Cd4Se3S (P-43m, cubic); PET-OMAD-S (machine-learned potential); unit cell volume: 218.1 Å³; number of formula units Z: 1